DFT results

[HSE06] U2CeO6 (space group #164): calculated energy gap for one spin direction = 5.34 eV
[HSE06] Cu3Ag5F12 (space group #189): calculated energy gap for one spin direction = 3.40 eV
[HSE06] Fe3MnSr4O12 (space group #229): calculated energy gap for one spin direction = 2.04 eV
[HSE06] CrInCl3 (space group #221): calculated energy gap for one spin direction = 4.31 eV
[HSE06] Tl4Cs9O3 (space group #197): calculated energy gap for one spin direction = 0.62 eV
[HSE06] TaCe3O6Br3 (space group #176): calculated energy gap for one spin direction = 4.40 eV
[HSE06] Os2FeBa4O12 (space group #166): calculated energy gap for one spin direction = 2.90 eV
[HSE06] Co3Na5F12 (space group #189): calculated energy gap for one spin direction = 7.08 eV